First-principles data

With r2SCAN, we obtain for PrNi2Ge2 (I4/mmm) a unit cell volume of 168.9 Å³ and a number of atoms in the cell of 10. With HISS, we obtain for Al3 B1 N2 P2 (P3m1) a cell volume V of 111.4 Å³ and a number of atoms in the cell of 8. Calculations on titanium dibromide (TiBr2) (P63mc) with r²SCAN+U+rVV10 yield a volume of the conventional unit cell of 163.7 Å³ and a number of formula units Z of 2. Calculations on Ca2 Ge2 O7 Zn1 (P-421m) with r²SCAN+rVV10 yield a unit-cell volume (24 atoms) of 322.3 Å³. Calculations on Ta3Ni2 (I4/mmm) with optB86b-vdW yield a conventional cell volume of 150.7 Å³ and a number of atoms in the cell of 10. With r2SCAN, we obtain for Hf1 Lu2 (C2/m) a volume of the unit cell (Z = 4) of 316.1 Å³. With MACE-MPA-0 (machine-learned potential), we obtain for Ga2 Ru1 Ti6 (P-62m) a unit cell volume (9 atoms) of 145.7 Å³. Calculations on zinc blende cadmium sulfide with PBE yield a volume of the unit cell (8 atoms) of 207.3 Å³. Calculations on Al1 N1 V3 (Cmcm) with HISS yield a unit cell volume (20 atoms) of 229.1 Å³ and a volume per atom of 11.45 Å³. Calculations on osmium diselenide (OsSe2) (Pa-3) with r²SCAN+rVV10 yield a unit-cell volume (12 atoms) of 211.4 Å³. Calculations on Hf1 Rh5 (Cmmm) with r2SCAN yield a unit cell volume of 175.6 Å³ and a number of atoms in the cell of 12. With HSE06, we obtain for BaSr3S4 (Cmmm) a unit-cell volume of 462.0 Å³, a number of formula units Z of 2 and a volume per atom of 28.87 Å³. With PBEsol+U, we obtain for ideal β-cristobalite germanium dioxide (Fd-3m) a volume of the unit cell (24 atoms) of 499.9 Å³. With r2SCAN, we obtain for In1 Rh2 V2 (I4/mmm) a unit cell volume (Z = 2) of 147.6 Å³. Calculations on Br2 Cl1 H1 Na4 (P2/m) with PBEsol yield a volume of the conventional unit cell (Z = 1) of 179.5 Å³. With PBEsol, we obtain for SrHfS3 (Pm-3m) a volume of the conventional unit cell (5 atoms) of 119.4 Å³ and a volume per atom of 23.87 Å³. With LDA, we obtain for Ga1 In2 P2 Sb1 (P3m1) a volume of the conventional unit cell of 156.9 Å³ and a number of atoms in the cell of 6. With PBEsol, we obtain for As2 In5 N3 (R-3m) a conventional cell volume (hexagonal axes) of 490.1 Å³ and a number of atoms in the cell of 30. Calculations on Co1 F6 Mg1 Mn1 (C2/m) with r²SCAN+U yield a cell volume V (36 atoms) of 429.1 Å³ and a volume per atom of 11.92 Å³. Calculations on Br1 Cl4 Cs2 Sb1 (I4mm) with r²SCAN+rVV10 yield a unit cell volume of 560.5 Å³, a number of formula units Z of 2 and a volume per atom of 35.03 Å³. Calculations on Co11 Ni6 Y2 (R-3m) with PBE yield a volume of the conventional unit cell (hexagonal axes, Z = 3) of 718.2 Å³. Calculations on Li2 Mg1 Zn1 (Fm-3m) with r2SCAN yield a conventional cell volume of 266.3 Å³ and a number of formula units Z of 4. Calculations on Mg1 Nb1 Zn2 (Fm-3m) with PBEsol yield a volume of the conventional unit cell of 254.7 Å³, a number of formula units Z of 4 and a volume per atom of 15.92 Å³. Calculations on Ac1 Bi1 I5 La1 (C2/m) with r²SCAN+D4 yield a conventional cell volume of 1303 Å³ and a number of formula units Z of 4.